First-principles data

## ZnZr₆Te₂ (P6̄2m)
r²SCAN results
resistivity times mean free path along worst axis: 40.4 ×10⁻¹⁶ Ω m²

## NiPd2 (I4/mmm)
r²SCAN results
formation energy: -0.02 eV per atom

## InCa₃P₃ (Pnma)
r2SCAN+SOC results
undoped carriers of each sign (600 K): 1.4e+14 per cm³
undoped carriers of each sign (900 K): 2.1e+16 per cm³

## tetradymite (Bi₂Te₂S), substitutional N on the Te site (N_Te), in the growth environment that most promotes this defect
r2SCAN+rVV10 with HSE06 band edges results
formation energy with Fermi level at valence band top (charge 0): 3.44 eV
formation energy with Fermi level at valence band top (charge -1): 3.44 eV